CN5Zr6 (#12), uniaxially strained by +2% along [010] by vdW-DF2 → V/N 13.2 Å^3/atom